CaBiBr2 [P-3m1] by HSE06 with spin-orbit coupling -> HSE06 band gap including spin–orbit coupling 0.00 eV, topological bandgap E_g,topo (HSE06) 0.00 eV
RbAuPo [P6₃/mmc] by HSE06 with spin-orbit coupling -> HSE06 band gap including spin–orbit coupling 0.71 eV
Li₂HgGeTe₄ [I-42m] by HSE06 with spin-orbit coupling -> HSE06 band gap including spin–orbit coupling 0.11 eV, signed inversion gap at the HSE06 level (positive if normal, negative if inverted) 0.17 eV, topological bandgap E_g,topo (HSE06) 0.00 eV
Ba₂Pb [P4₂/mnm] by HSE06 with spin-orbit coupling -> HSE06 band gap including spin–orbit coupling 0.00 eV, signed inversion gap at the HSE06 level (positive if normal, negative if inverted) -0.72 eV, topological bandgap E_g,topo (HSE06) 0.00 eV